Computed values

orthorhombic Ga2SiO5 [#62] by MACE-MPA-0 (machine-learned potential) => unit cell volume 374.6 Å³, number of atoms in the cell 32
rhombohedral Hf2InN [#166] by r²SCAN => unit cell volume (hexagonal axes) 201.1 Å³, number of atoms in the cell 12
tetragonal BaOsSi [#129] by r²SCAN => cell volume 176.5 Å³, number of formula units Z 2, volume per atom 29.41 Å³
ZnSnN2 [P-6m2] by GGA-PBEsol => unit cell volume 51.21 Å³, number of formula units Z 1
tetragonal LiMnAs [#129] by PET-OMat-S (machine-learned potential) (remark: not the ground state) => unit-cell volume 84.94 Å³, number of formula units Z 2
NdPrCo10 [Pmmm] by GGA-PBE => unit cell volume (12 atoms) 172.2 Å³
Sc2ZrNbAg4 [Pmm2] by r²SCAN => cell volume V (8 atoms) 152.7 Å³, volume per atom 19.09 Å³
BaPt3CuAu [P-6m2] by r²SCAN => cell volume 115.8 Å³, number of formula units Z 1